We ran r2SCAN on As4 Mn5 (Cmc2_1, #36) and found that its crystallographic density Dx is 6.13 g/cm^3, its decomposition energy (negative if stable) is 22 meV/atom, its cohesive energy Ec is 3.48 eV atom⁻¹ and its DOS at the Fermi level is 0.35 per eV per atom. We ran r2SCAN on Mo1 Ti2 Zn1 (P4/mmm, #123) and found that its cell volume per atom is 15.4 Å³ per atom. When Hf2VS6 (R-3) (+3% biaxial strain in the (0001) plane, other dimensions held) is calculated with rev-vdW-DF2, the ⟨dNN⟩ is 2.458 Å, the minimum first-shell coordination distance d_min of V is 2.432 Å and the distance from V to its farthest first-shell neighbor is 2.432 Å. We ran PBEsol on L10 CoPt (P4/mmm, #123) (under uniaxial strain of +2.4% in the [110] direction, other dimensions fixed) (remark: without LO-TO splitting) and found that its highest phonon wavenumber at q = 0 (without LO–TO splitting) is 210 cm⁻¹. When Cl6 Mg1 Rb1 Sb1 (P312, #149) is calculated with PET-OMAD-S (machine-learned potential), the lowest zone-center optical phonon frequency (negative if imaginary) is 25.89 cm⁻¹. We ran r2SCAN on Cu2 Mg3 Zn1 (P4/mmm, #123) and found that its Cu 3d partial density of states at the Fermi level per eV per Cu atom is 0.053 and its Zn 3d partial density of states at the Fermi level per eV per Zn atom is 0.004. When rhombohedral MoS2(0001) with a cubic CuI(111)A overlayer is calculated with r2SCAN+rVV10, the ideal work of separation (W_sep) is 0.345 J/m^2, the minimum atom–atom distance between film and substrate is 2.27 Å and the interface dipole barrier is 0.164 eV. When Co_Sc in 3R-copper scandium oxide is calculated with r2SCAN with HSE06 band edges, the unpaired electron number in the q = 0 state is 0.00, the unpaired electron number in the q = -1 state is 3 and the unpaired electron number in the q = -2 state is 2.